crystal & symmetry & functional & formation energy [eV per atom] & measured \\
\hline
HgMg2Te3 & Imm2 & PET-OMAD-S (machine-learned potential) & -0.6 & - \\
Li2MgHfO4 & I-4m2 & r2SCAN & -3.0 & - \\
Zn12Cu5Y2 & R-3m & r2SCAN & -0.3 & - \\
K7NaO4 & Imm2 & r2SCAN & -1.1 & - \\
InGa2Al2 & P4/mbm & r2SCAN & 0.1 & - \\
NpAgBaSe3 & Cmcm & r²SCAN+rVV10 & -1.7 & - \\
PtCd2Sr & Cmcm & r2SCAN & -0.6 & - \\
Al3AgCa3Si2 & P-62m & r2SCAN & -0.5 & - \\
SnMgBi2SeS4 & P3m1 & r2SCAN & -0.7 & - \\
Al4PtSi & P4/mmm & r2SCAN & -0.5 & - \\
V2WCr3 & Cmmm & r2SCAN & 0.1 & - \\
PtRuMoW & Pmmm & r2SCAN & -0.2 & - \\
trigonal Cr5S6 & - & r2SCAN & -1.0 & - \\
BeTiN2 & P3m1 & r2SCAN & -1.4 & - \\
Ca2PdP & P21/m & r2SCAN & -1.0 & - \\
uvarovite garnet Cr2Ca3Si3O12 & - & revPBE & -2.6 & formation enthalpy -6034.6 kJ/mol (uvarovite, 298 K) \\